crystal	space group	theory	result
orthorhombic ScHf2Fe	Cmcm	DFT (r2SCAN)	states at the Fermi level per eV per atom of its element (Sc 3d) 0.92; states at the Fermi level per eV per atom of its element (Hf 5d) 0.88; states at the Fermi level per eV per atom of its element (Fe 3d) 0.54
orthorhombic SrCuZn3	Cmcm	DFT (r2SCAN)	states at the Fermi level per eV per atom of its element (Sr 4d) 0.94; states at the Fermi level per eV per atom of its element (Cu 3d) 0.074; states at the Fermi level per eV per atom of its element (Zn 3d) 0.007
monoclinic Sr6CaY2Cu6Ga3O21	Cc	DFT (r2SCAN)	states at the Fermi level per eV per atom of its element (O 2p) 0.084
orthorhombic La2RuIn	Amm2	DFT (r2SCAN)	states at the Fermi level per eV per atom of its element (La 5d) 0.68; states at the Fermi level per eV per atom of its element (La 4f) 0.070; states at the Fermi level per eV per atom of its element (Ru 4d) 0.36; states at the Fermi level per eV per atom of its element (In 5s) 0.030; states at the Fermi level per eV per atom of its element (In 5p) 0.48
Y6Zn5Sn	Cmmm	DFT (r2SCAN)	states at the Fermi level per eV per atom of its element (Y 4d) 1.31; states at the Fermi level per eV per atom of its element (Zn 3d) 0.022; states at the Fermi level per eV per atom of its element (Sn 5s) 0.022; states at the Fermi level per eV per atom of its element (Sn 5p) 0.17
cubic YMgZnAl	F-43m	DFT (r2SCAN)	states at the Fermi level per eV per atom of its element (Y 4d) 0.43; states at the Fermi level per eV per atom of its element (Zn 3d) 0.005; states at the Fermi level per eV per atom of its element (Al 3p) 0.18
monoclinic Sr3AuSn3	C2/m	DFT (r2SCAN)	states at the Fermi level per eV per atom of its element (Sr 4d) 0.23; states at the Fermi level per eV per atom of its element (Au 5d) 0.084; states at the Fermi level per eV per atom of its element (Sn 5s) 0.015; states at the Fermi level per eV per atom of its element (Sn 5p) 0.33
Ti2WFe5B2	P4/mbm	DFT (r2SCAN)	states at the Fermi level per eV per atom of its element (Ti 3d) 0.11; states at the Fermi level per eV per atom of its element (W 5d) 0.050; states at the Fermi level per eV per atom of its element (Fe 3d) 0.081; states at the Fermi level per eV per atom of its element (B 2p) 0.013
orthorhombic Y7GaS5	Cmcm	DFT (r2SCAN)	states at the Fermi level per eV per atom of its element (Y 4d) 0.80; states at the Fermi level per eV per atom of its element (Ga 4s) 0.016; states at the Fermi level per eV per atom of its element (Ga 4p) 0.24; states at the Fermi level per eV per atom of its element (S 3p) 0.065
hexagonal ZrIrIn	P-62m	DFT (r2SCAN)	states at the Fermi level per eV per atom of its element (Zr 4d) 0.32; states at the Fermi level per eV per atom of its element (Ir 5d) 0.25; states at the Fermi level per eV per atom of its element (In 5s) 0.012; states at the Fermi level per eV per atom of its element (In 5p) 0.24
tetragonal Ca4GeP	P4/mmm	DFT (r2SCAN)	states at the Fermi level per eV per atom of its element (Ca 3d) 0.51; states at the Fermi level per eV per atom of its element (Ge 4s) 0.009; states at the Fermi level per eV per atom of its element (Ge 4p) 0.070; states at the Fermi level per eV per atom of its element (P 3p) 0.032
CaMg3Rh	P21/m	DFT (r2SCAN)	states at the Fermi level per eV per atom of its element (Ca 3d) 0.38; states at the Fermi level per eV per atom of its element (Rh 4d) 0.38
orthorhombic La6AgIn5	Cmmm	DFT (r2SCAN)	states at the Fermi level per eV per atom of its element (La 5d) 1.08; states at the Fermi level per eV per atom of its element (La 4f) 0.080; states at the Fermi level per eV per atom of its element (Ag 4d) 0.12; states at the Fermi level per eV per atom of its element (In 5s) 0.032; states at the Fermi level per eV per atom of its element (In 5p) 0.42
orthorhombic Nb2Co3Rh3	Pmmm	DFT (r2SCAN)	states at the Fermi level per eV per atom of its element (Nb 4d) 0.25; states at the Fermi level per eV per atom of its element (Co 3d) 0.83; states at the Fermi level per eV per atom of its element (Rh 4d) 0.29
orthorhombic LaNiGa	Pnma	DFT (r2SCAN)	states at the Fermi level per eV per atom of its element (La 5d) 0.62; states at the Fermi level per eV per atom of its element (La 4f) 0.080; states at the Fermi level per eV per atom of its element (Ni 3d) 0.50; states at the Fermi level per eV per atom of its element (Ga 4s) 0.023; states at the Fermi level per eV per atom of its element (Ga 4p) 0.50
NbNi5Zn2	I4/mmm	DFT (r2SCAN)	states at the Fermi level per eV per atom of its element (Nb 4d) 0.52; states at the Fermi level per eV per atom of its element (Ni 3d) 0.29; states at the Fermi level per eV per atom of its element (Zn 3d) 0.008
monoclinic Ca4RhIn	C2/c	DFT (r2SCAN)	states at the Fermi level per eV per atom of its element (Ca 3d) 0.27; states at the Fermi level per eV per atom of its element (Rh 4d) 0.17; states at the Fermi level per eV per atom of its element (In 5s) 0.024; states at the Fermi level per eV per atom of its element (In 5p) 0.50
hexagonal Cu6ZnSi	P-6m2	DFT (r2SCAN)	states at the Fermi level per eV per atom of its element (Cu 3d) 0.097; states at the Fermi level per eV per atom of its element (Zn 3d) 0.006; states at the Fermi level per eV per atom of its element (Si 3p) 0.38
rhombohedral ordered Y2Mg0.5Zn0.5Ru	R-3m	DFT (r2SCAN)	states at the Fermi level per eV per atom of its element (Y 4d) 0.61; states at the Fermi level per eV per atom of its element (Ru 4d) 0.44; states at the Fermi level per eV per atom of its element (Zn 3d) 0.014
tetragonal KZn2Ge2	I4/mmm	DFT (r2SCAN)	states at the Fermi level per eV per atom of its element (Zn 3d) 0.014; states at the Fermi level per eV per atom of its element (Ge 4s) 0.018; states at the Fermi level per eV per atom of its element (Ge 4p) 0.47
monoclinic Sc4PdPt5	C2/m	DFT (r2SCAN)	states at the Fermi level per eV per atom of its element (Sc 3d) 0.63; states at the Fermi level per eV per atom of its element (Pd 4d) 0.27; states at the Fermi level per eV per atom of its element (Pt 5d) 0.16
cubic ordered Sr0.5Ca0.5In0.5Ga0.5	F-43m	DFT (r2SCAN)	states at the Fermi level per eV per atom of its element (Sr 4d) 0.28; states at the Fermi level per eV per atom of its element (Ca 3d) 0.35; states at the Fermi level per eV per atom of its element (In 5s) 0.033; states at the Fermi level per eV per atom of its element (In 5p) 0.58; states at the Fermi level per eV per atom of its element (Ga 4s) 0.075; states at the Fermi level per eV per atom of its element (Ga 4p) 0.48
Ni4Zn	R-3m	DFT (r2SCAN)	states at the Fermi level per eV per atom of its element (Ni 3d) 1.14; states at the Fermi level per eV per atom of its element (Zn 3d) 0.009
SrAg2In2	C2/m	DFT (r2SCAN)	states at the Fermi level per eV per atom of its element (Sr 4d) 0.44; states at the Fermi level per eV per atom of its element (Ag 4d) 0.046; states at the Fermi level per eV per atom of its element (In 5s) 0.058; states at the Fermi level per eV per atom of its element (In 5p) 0.49